Simulation summary

r²SCAN run on Sc5Pd2Bi (I4/mcm) finished: free-carrier plasma energy without interband screening = 1.82 eV, unscreened plasma energy (minimum over polarisation directions) = 1.64 eV, lowest plasmon excitation energy = 13.30 eV, −Re(ε)/Im(ε) at a wavelength of 633 nm = 0.15, solar absorptance αs (opaque) = 47 %, T_vis of a 10 nm film = 41 %
r²SCAN run on HfPt3Zn2 (P-3m1) finished: free-carrier plasma energy without interband screening = 4.92 eV, unscreened plasma energy (minimum over polarisation directions) = 3.71 eV, lowest plasmon excitation energy = 13.88 eV, −Re(ε)/Im(ε) at a wavelength of 633 nm = 0.67, solar absorptance αs (opaque) = 34 %, T_vis of a 10 nm film = 41 %
r²SCAN run on TbNi2Sb2 (P4/nmm) finished: free-carrier plasma energy without interband screening = 3.95 eV, unscreened plasma energy (minimum over polarisation directions) = 3.54 eV, lowest plasmon excitation energy = 15.77 eV, solar absorptance αs (opaque) = 44 %, T_vis of a 10 nm film = 26 %, bandwidth of hyperbolic dispersion = 0.00 eV
r²SCAN run on YMg2Cu4 (I4/mmm) finished: free-carrier plasma energy without interband screening = 5.65 eV, unscreened plasma energy (minimum over polarisation directions) = 5.55 eV, lowest plasmon excitation energy = 12.19 eV, −Re(ε)/Im(ε) at a wavelength of 633 nm = 1.1, solar absorptance αs (opaque) = 30 %, T_vis of a 10 nm film = 35 %
r²SCAN run on Ta3Cu (Cmmm) finished: free-carrier plasma energy without interband screening = 5.85 eV, unscreened plasma energy (minimum over polarisation directions) = 4.86 eV, lowest plasmon excitation energy = 20.92 eV, −Re(ε)/Im(ε) at a wavelength of 633 nm = 0.70, solar absorptance αs (opaque) = 33 %, T_vis of a 10 nm film = 30 %
r²SCAN run on Y2Pd3Au4 (C2/m) finished: free-carrier plasma energy without interband screening = 4.44 eV, unscreened plasma energy (minimum over polarisation directions) = 3.89 eV, lowest plasmon excitation energy = 10.67 eV, solar absorptance αs (opaque) = 44 %, T_vis of a 10 nm film = 30 %, bandwidth of hyperbolic dispersion = 0.00 eV
r2SCAN+rVV10 run on La4P2TeS (P2/m) finished: free-carrier plasma energy without interband screening = 3.58 eV, unscreened plasma energy (minimum over polarisation directions) = 3.26 eV, lowest plasmon excitation energy = 1.48 eV, optical transparency window width ΔE above the plasmon = 0.49 eV, solar absorptance αs (opaque) = 61 %, T_vis of a 10 nm film = 68 %
r²SCAN run on Zr2AgZn (P4/mmm) finished: free-carrier plasma energy without interband screening = 4.85 eV, unscreened plasma energy (minimum over polarisation directions) = 4.08 eV, lowest plasmon excitation energy = 13.51 eV, −Re(ε)/Im(ε) at a wavelength of 633 nm = 0.28, solar absorptance αs (opaque) = 39 %, T_vis of a 10 nm film = 30 %
r²SCAN run on MnPd6As (P4/mmm) finished: free-carrier plasma energy without interband screening = 3.95 eV, unscreened plasma energy (minimum over polarisation directions) = 3.77 eV, −Re(ε)/Im(ε) at a wavelength of 633 nm = 0.05, solar absorptance αs (opaque) = 36 %, T_vis of a 10 nm film = 15 %, bandwidth of hyperbolic dispersion = 0.00 eV
r²SCAN run on NiPt2Ag (R3m) finished: free-carrier plasma energy without interband screening = 6.93 eV, unscreened plasma energy (minimum over polarisation directions) = 5.36 eV, lowest plasmon excitation energy = 23.34 eV, −Re(ε)/Im(ε) at a wavelength of 633 nm = 0.63, solar absorptance αs (opaque) = 30 %, T_vis of a 10 nm film = 27 %
r²SCAN run on CaNiSi2 (P63/mmc) finished: free-carrier plasma energy without interband screening = 4.91 eV, unscreened plasma energy (minimum over polarisation directions) = 4.83 eV, lowest plasmon excitation energy = 15.71 eV, solar absorptance αs (opaque) = 49 %, T_vis of a 10 nm film = 37 %, bandwidth of hyperbolic dispersion = 0.00 eV
r²SCAN run on ScMn2Si2 (I4/mmm) finished: free-carrier plasma energy without interband screening = 3.54 eV, unscreened plasma energy (minimum over polarisation directions) = 3.37 eV, solar absorptance αs (opaque) = 46 %, T_vis of a 10 nm film = 27 %, average interband ε₂ between 800 and 2500 nm = 30